Simulation summary

r2SCAN meta-GGA gives Ge(111)/NiGe(101) heterointerface with Se atoms occupying Ge sites (1.79 x 10^14 cm^-2) (remark: an idealized interface; this method failed its lab check) a shift of the electron barrier (doped less clean) of -0.09 eV.